Task: estimate the PBEsol on HSE06 bands+SOC result for electrons as charge carriers in AlSb (aluminium antimonide) (remark: The power factor isn't converged with the carriers' mesh of wavevectors).
Answer: drift mobility at 300 K 380 cm²/(V s), weighted mobility at 300 K 590 cm²/(V s), diffusion coefficient at 300 K 9.8 cm²/s, momentum relaxation time at 300 K 76 fs, acoustic branches share of resistance to nearest 5 percent 35 and conductivity mass at 300 K 0.35 m_e

Q: What does PBEsol on HSE06 bands+SOC give for electrons as charge carriers in hexagonal mercury oxide?
A: The drift mobility at 300 K is 15 cm²/(V s), the weighted mobility at 300 K is 36 cm²/(V s), the diffusion coefficient at 300 K is 0.39 cm²/s, the momentum relaxation time at 300 K is 9.3 fs, the acoustic branches share of resistance to nearest 5 percent is 5 and the conductivity mass at 300 K is 1.1 m_e.

Q: What does PBEsol on HSE06 bands give for electrons as charge carriers in Ca2SnO4 (dicalcium stannate) in Pbam, #55?
A: The drift mobility at 300 K (a) is 130 cm²/(V s), the drift mobility at 300 K (b) is 100 cm²/(V s) and the drift mobility at 300 K (c) is 170 cm²/(V s).